{"formula": "Y2EuO4", "sg": "Fd-3m", "case": "temperature: 300, grain: 20", "xc": "Boltzmann equation in PET-OMat, on a structure that the potential relaxed and DFT didn't", "MLIP-predicted mean relative line width of the phonon modes at room temperature from the Peierls-Boltzmann equation [%]": 1.79, "fractional contribution of the wave-like channel to κph at room temperature from the BTE using a machine-learning potential (MLP) [%]": 4.66, "4ph share of the total scattering rate of heat-carrying phonons at room temperature (phonon BTE with an ML potential) [%]": 5.6, "mean free path above which phonons carry half of the heat at room temperature (Boltzmann transport, machine-learned potential) [nm]": 49.8}